VNi (P4/mmm) by DFT (LDA) => min. optical phonon freq. at Γ (imag. as negative) 208.4 cm^-1
NaTbO2 (I4_1/amd), under biaxial strain of -1% in the (001) plane by PET-OMat-S (machine-learned potential) => min. optical phonon freq. at Γ (imag. as negative) 67.64 cm^-1
15R-ZnS (R3m) by DFT-r2SCAN => min. optical phonon freq. at Γ (imag. as negative) 49.55 cm^-1, direction-averaged optical dielectric constant 5.391, directionally averaged long-wavelength refractive index 2.322, optical anisotropy Δn (ne − no) 0.019 [lab value: ZnS (phase not stated): electronic permittivity 5; ZnS (sphalerite, F-43m): refractive index 2.37 (at 589 nm); ZnS (wurtzite, P63mc): size of the birefringence 0.004 (single crystal, at 1400 nm)]
IrPS (P213), +3.6% uniaxial strain along [001], other dimensions held by DFT-PBEsol => min. optical phonon freq. at Γ (imag. as negative) 131.0 cm^-1
SrAgZnGa (R3m) by BEEF-vdW => min. optical phonon freq. at Γ (imag. as negative) 54.18 cm^-1
Ge2Si5C (Pmm2) by PET-OMat-S (machine-learned potential) => min. optical phonon freq. at Γ (imag. as negative) 94.20 cm^-1
CuAsS (P-3m1), under biaxial strain of -2.4% in the (10-10) plane by DFT (LDA) => min. optical phonon freq. at Γ (imag. as negative) 48.23 cm^-1
Mg2HgZn5Se8 (P3m1), +3% strain along the [11-20] axis, no transverse cell relaxation by SevenNet-0 (machine-learned potential) => min. optical phonon freq. at Γ (imag. as negative) 15.08 cm^-1
YCuSe2 (Pnma) by PET-OMat-S (machine-learned potential) => min. optical phonon freq. at Γ (imag. as negative) 28.23 cm^-1, average lattice thermal conductivity at room temperature 1.002 W m⁻¹ K⁻¹, average lattice thermal conductivity of the isotopically pure crystal at room temperature 1.004 W m⁻¹ K⁻¹
MgIn2Te4 (I4/m) by DFT-HSE06 => min. optical phonon freq. at Γ (imag. as negative) 46.47 cm^-1
LiScNiGe (F-43m) by WC => min. optical phonon freq. at Γ (imag. as negative) 201.5 cm^-1
lithium aluminum iodide (I-4), under biaxial strain of -1% in the (100) plane by PET-MAD-S 1.6 (machine-learned potential) => min. optical phonon freq. at Γ (imag. as negative) 33.82 cm^-1